Simulation summary

r2SCAN meta-GGA gives NpAu2Cd2 (#12) a unit cell volume of 219.5 Å³ and a number of formula units Z of 2.

vdW-DF-cx gives WCo4Al (#216) a unit cell volume (Z = 4) of 275.6 Å³.

r2SCAN meta-GGA gives YTaO4 (yttrium orthotantalate) (#115) a unit cell volume (6 atoms) of 68.35 Å³.

rVV10 predicts that AuCN (gold monocyanide) (#160) has a unit cell volume (hexagonal axes) of 167.4 Å³ and a number of atoms in the cell of 9.

r2SCAN+rVV10 predicts that KCuMoS4 (#82) has a unit cell volume of 333.8 Å³ and a number of atoms in the cell of 14.

DFT (PBEsol) gives MoW2 (#164) a unit cell volume of 46.73 Å³ and a number of formula units Z of 1.

DFT (PBEsol) gives BeCP2 (I-42d) a unit cell volume (32 atoms) of 603.1 Å³.

PET-OMat-S (machine-learned potential) gives Fe2ZrSi2 (#139) a unit cell volume (Z = 2) of 138.1 Å³.